DFT results

Q: What does r2SCAN+rVV10 give for RaLaBr4 [C2/c]?
A: The color coordinate L* is 45, the a* coordinate in CIELAB color space is 8, the colour coordinate b* is 9 and the C* is 12.

Q: What does r²SCAN give for La₂MgAl₃ [P6₃/mmc, hexagonal]?
A: The color coordinate L* is 84, the a* coordinate in CIELAB color space is -3, the colour coordinate b* is 1 and the C* is 3.

Task: estimate the r²SCAN result for BaIr2GaP [I4mm].
Answer: color coordinate L* 71, a* coordinate in CIELAB color space 6, colour coordinate b* 3 and C* 6

Q: What does r²SCAN give for Ti₂IrZn [P4/mmm, tetragonal]?
A: The color coordinate L* is 79, the a* coordinate in CIELAB color space is -2, the colour coordinate b* is 9 and the C* is 10.

Task: estimate the r²SCAN result for SrZn₄Ga₂ [Cmmm, orthorhombic].
Answer: color coordinate L* 83, a* coordinate in CIELAB color space -3, colour coordinate b* -4 and C* 5

Task: estimate the r²SCAN result for Pd₃Cu₂Au₃ [Immm, orthorhombic].
Answer: color coordinate L* 81, a* coordinate in CIELAB color space 1, colour coordinate b* 5 and C* 5

Q: What does r²SCAN give for RuIr [Pmmn, orthorhombic]?
A: The color coordinate L* is 86, the a* coordinate in CIELAB color space is -2, the colour coordinate b* is -4 and the C* is 4.

Q: What does r²SCAN give for La12Ru6Sn [Im-3]?
A: The color coordinate L* is 80, the a* coordinate in CIELAB color space is 2, the colour coordinate b* is 1 and the C* is 2.